LaPt3Sn in P4mm | r2SCAN | calculated band gap with spin-orbit coupling: 0.00 eV
AsBa2InO in P21/m | r2SCAN+rVV10 | bulk modulus: 45 GPa
Mg6PdZn5 in P2/m | r2SCAN | interband ε2 (3 eV): 5.6 | interband ε2 (5 eV): 2.3
C11H8BrN3O3 in P21 | r2SCAN+rVV10 | electrons per atom (filled shells, N 2p): 3.1 | band centre from the valence band top (filled shells, N 2p): -5.37 eV | electrons per atom (filled shells, Br 4p): 5.0 | band centre from the valence band top (filled shells, Br 4p): -2.31 eV
CdNi4P3 in Imm2 | r2SCAN | reflectance (450 nm): 49 % | reflectance (550 nm): 54 % | reflectance (633 nm): 55 % | reflectance (650 nm): 56 %
K2LaPmTe4 in P2/m | r2SCAN+rVV10 (remark: 4f levels left out) | energy above hull: 1 meV/atom | density: 4.84 g/cm³ | formation energy with spin-orbit coupling: -1.695 eV/atom
AgCd4Li4Ti in P4/m | r2SCAN | density of states within about 0.4 eV of the Fermi level: 0.481 states/eV per atom
Heusler AlPd2Zr, neutral Pd vacancy, Pd-rich | r2SCAN | unrelaxed formation energy: 1.84 eV | change of net moment: 0.0 μB
CsO6PaW in Imma | r2SCAN | electron mass (along a): 0.61 m_e | electron mass (along c): 1.1 m_e | electron mass (along b): 2.2 m_e
MgNi2Ta in Fm-3m, lattice parameters set to MgTaRu2 values | r2SCAN+rVV10 | density of states within about 0.2 eV of the Fermi level: 0.875 states/eV per atom | mean Fermi velocity: 3.324 10⁵ m/s | largest spin moment on one atom: 0.000 μB
C10H14AuF3N5O2P in P-1 | r2SCAN+rVV10 | energy above hull: 289 meV/atom | cohesive energy: 4.57 eV/atom | density: 2.34 g/cm³ | formation energy with spin-orbit coupling: -0.420 eV/atom
Co8Cr in I4/mmm | MEAM (force field) | bulk modulus: 195 GPa
C49-TiSi2/InP (110) interface | r2SCAN | interface energy: 0.467 J/m²
C18H42B20 in P-1 | r2SCAN+SOC | valence spin splitting: 0.00 meV | valence spin splitting coefficient α: 0.00 eV Å | conduction spin splitting: 0.00 meV | conduction spin splitting coefficient α: 0.00 eV Å
PdPtNi2GeSi in P4mm | r2SCAN+rVV10 | volume: 12.9 Å³ per atom
titanite-type CaSi2O5 in C2/c, (100) surface, ending in O over O and CaSi2O | r2SCAN | outer atoms move out from slab middle (O): -0.12 Å
MgN2Ti in I-42d | r2SCAN+rVV10 | volume: 12.4 Å³ per atom
K (110)/GaN (10−10) | r2SCAN+rVV10 with HSE06 band edges | electron barrier: 0.72 eV
IrNiTa in P63/mmc | r2SCAN | electrons per atom (filled shells, Ta 5d): 4.0 | band centre from the Fermi level (filled shells, Ta 5d): -3.96 eV | electrons per atom (filled shells, Ni 3d): 8.8 | band centre from the Fermi level (filled shells, Ni 3d): -2.91 eV | electrons per atom (filled shells, Ir 5d): 7.9 | band centre from the Fermi level (filled shells, Ir 5d): -4.03 eV
NbB2 (10-11) [P6/mmm] with a LaSe (100) [Fm-3m] overlayer, fit 2 | r2SCAN+rVV10 | work of separation: 1.99 J/m² | shortest distance across: 2.57 Å | contact potential: -2.11 eV
I2Te2Th in C2/m | r2SCAN+rVV10 | energy above hull: 0.0 meV/atom | cohesive energy: 4.02 eV/atom | density: 6.14 g/cm³ | formation energy with spin-orbit coupling: -1.156 eV/atom
LaSeF (lanthanum fluoroselenide) in P63/mmc, La vacancy | r2SCAN with HSE06 band edges | unpaired electrons (charge +2): 1 | unpaired electrons (charge +1): 0.00 | unpaired electrons (charge -3): 0.00
I3K3O2Rb4 in Immm | HSE06 | calculated band gap: 2.07 eV
CdTe3Zn2 in P3m1 | r2SCAN | formation energy: -0.55 eV per atom
beta-manganese monoselenide(110) surface, outermost layer MnSe, subsurface MnSe, from the bulk band edges | r2SCAN | surface electron affinity: 3.89 eV
MgMnS4Zr in Imma | r2SCAN shifted to the HSE06 gap | refractive index at 589 nm (along a): 2.82 | refractive index at 589 nm (along b): 2.96 | refractive index at 589 nm (along c): 3.28
Nb2Pd in I4/mcm | HSE06 | lowest optical phonon at the zone centre (negative if imaginary): 66.02 cm⁻¹
glassy SiO2–Li2O–B2O3 (75.8 mol% SiO2, 15.5 mol% Li2O, 8.7 mol% B2O3) | r2SCAN+rVV10 (remark: a learned potential made the glass; this method failed its lab check; its conductivities tend to be low) | Allen-Feldman thermal conductivity (100 K): 0.441 W/(m K) | Allen-Feldman thermal conductivity (150 K): 0.620 W/(m K) | Allen-Feldman thermal conductivity (200 K): 0.748 W/(m K) | Allen-Feldman thermal conductivity (250 K): 0.841 W/(m K) | Allen-Feldman thermal conductivity (400 K): 1.01 W/(m K) | Allen-Feldman thermal conductivity (500 K): 1.07 W/(m K)
CuGaTaZn in Pmmm | r2SCAN | formation energy: -0.15 eV per atom
Ca2CuF2O10Te4 in P-1 | HSE06 | sizes of the largest moments within atomic spheres (Cu): 0.74 μB
SrGaAsO in P63mc, (21-30) surface | r2SCAN | surface energy: 0.75 J/m²
As3SbSe6 in P21/m, interstitial Se | r2SCAN+rVV10 with HSE06 band edges | transition level above valence band (+2/0): 0.52 eV | transition level below conduction band (+2/0): 0.43 eV | transition level above valence band (0/-2): 0.73 eV | transition level below conduction band (0/-2): 0.22 eV